- C14 Laves phase Ru2Lu: r²SCAN resistivity times mean free path along worst axis 14.6 ×10⁻¹⁶ Ω m², spin polarisation of current 0.0 %
- CsAuGa2 (space group Cmcm): r²SCAN resistivity times mean free path along worst axis 123 ×10⁻¹⁶ Ω m²
- Al5Pd3La (space group Cmcm, No. 63): r²SCAN resistivity times mean free path along worst axis 31.8 ×10⁻¹⁶ Ω m²
- Ag5In2Ga4 (space group C2/m): r²SCAN resistivity times mean free path along worst axis 14.2 ×10⁻¹⁶ Ω m²
- TiLuSi (space group P4/nmm, No. 129): r²SCAN resistivity times mean free path along worst axis 55.3 ×10⁻¹⁶ Ω m², spin polarisation of current -2 %
- AlIrCaSr (space group R3m, No. 160): r2SCAN+rVV10 resistivity times mean free path along worst axis 22.7 ×10⁻¹⁶ Ω m²
- In4Ir2La3 (space group P-6, No. 174): r²SCAN resistivity times mean free path along worst axis 40.8 ×10⁻¹⁶ Ω m²
- YNi6P4 (space group P-6m2): r²SCAN resistivity times mean free path along worst axis 21.3 ×10⁻¹⁶ Ω m²
- FeNi5As (space group P4/mmm): r²SCAN resistivity times mean free path along worst axis 31.0 ×10⁻¹⁶ Ω m²
- MgRu2Si2 (space group I4/mmm): r²SCAN resistivity times mean free path along worst axis 51.6 ×10⁻¹⁶ Ω m²
- Ga3Zn5Y2 (space group P-4m2, No. 115): r²SCAN resistivity times mean free path along worst axis 16.2 ×10⁻¹⁶ Ω m²
- GaPt6Ba2B (space group R-3m, No. 166): r²SCAN resistivity times mean free path along worst axis 53.6 ×10⁻¹⁶ Ω m²
- monoclinic Co4Al13 (space group C2/m): r²SCAN resistivity times mean free path along worst axis 39.3 ×10⁻¹⁶ Ω m²
- AgPd5Y3 (space group P63/mcm, No. 193): r²SCAN resistivity times mean free path along worst axis 17.1 ×10⁻¹⁶ Ω m²
- GaMo4GeC2 (space group P-6m2, No. 187): r²SCAN resistivity times mean free path along worst axis 22.5 ×10⁻¹⁶ Ω m²
- AgRh2La4 (space group Cc, No. 9): r²SCAN resistivity times mean free path along worst axis 45.7 ×10⁻¹⁶ Ω m²
- RhCaSi2 (space group Pnma, No. 62): r²SCAN resistivity times mean free path along worst axis 34.4 ×10⁻¹⁶ Ω m²
- SnHfLiS4 (space group Imma, No. 74): r²SCAN resistivity times mean free path along worst axis 52.7 ×10⁻¹⁶ Ω m²
- NiPd4Au (space group Pmmm): r²SCAN resistivity times mean free path along worst axis 12.6 ×10⁻¹⁶ Ω m², spin polarisation of current 31 %
- AlCuLa (space group Pnma, No. 62): r²SCAN resistivity times mean free path along worst axis 29.1 ×10⁻¹⁶ Ω m²
- Pt4Ni2Mo3 (space group C2/m, No. 12): r²SCAN resistivity times mean free path along worst axis 15.3 ×10⁻¹⁶ Ω m²
- Pd8Sc2Si (space group Immm, No. 71): r²SCAN resistivity times mean free path along worst axis 27.2 ×10⁻¹⁶ Ω m²
- Ga4CuMg5 (space group P4/mmm, No. 123): r²SCAN resistivity times mean free path along worst axis 9.56 ×10⁻¹⁶ Ω m²
- Y2Zr4Zn3N3 (space group C2/c): r²SCAN resistivity times mean free path along worst axis 69.4 ×10⁻¹⁶ Ω m²